Simulation summary

When the platinum silver oxide Pt3AgO (P2/m, no. 10) is calculated with r2SCAN meta-GGA, the unit cell volume is 1170 Å³ and the number of formula units Z is 16.
We ran SevenNet-l3i5 (machine-learned potential) on the indium gallium oxide InGaO3 (C2/m, no. 12) and found that its unit cell volume is 240.3 Å³ and its number of formula units Z is 4.
We ran r2SCAN meta-GGA on the lanthanum ruthenium germanide LaRuGe (P6_3/mmc, no. 194) and found that its unit cell volume (Z = 2) is 134.3 Å³.
When the uranium vanadium nitride UVN2 (Pnma, no. 62) is calculated with r2SCAN meta-GGA, the unit cell volume (16 atoms) is 184.3 Å³.
When AgUF6 (P42/mcm) is calculated with r2SCAN+U, the unit cell volume is 240.5 Å³ and the number of formula units Z is 2.
When SrCaFe2Bi4 intermetallic (P4mm, no. 99) is calculated with SevenNet-0 (machine-learned potential) (remark: not the ground state), the unit cell volume is 215.8 Å³ and the number of formula units Z is 1.
We ran r2SCAN meta-GGA on NiPd6Al2 intermetallic (Fmmm, no. 69) and found that its unit cell volume is 506.2 Å³, its number of formula units Z is 4 and its volume per atom is 14.06 Å³.
We ran PET-OMat-S (machine-learned potential) on rhodochrosite (MnCO3) (R-3c) and found that its unit cell volume (hexagonal axes, Z = 6) is 323.1 Å³.
We ran MACE-MPA-0 (machine-learned potential) on Au7GeSi (P3m1, no. 156) and found that its unit cell volume is 162.2 Å³ and its number of atoms in the cell is 9.
When antifluorite Mg2Ge is calculated with r2SCAN meta-GGA, the unit cell volume is 258.1 Å³ and the number of formula units Z is 4.
We ran GFN1-xTB (tight binding) on Si2CGe (P3m1) and found that its unit cell volume is 132.4 Å³ and its number of formula units Z is 2.
When the sodium iodide NaI (Fm-3m, no. 225) is calculated with MACE-MPA-0 (machine-learned potential), the unit cell volume (Z = 4) is 279.0 Å³.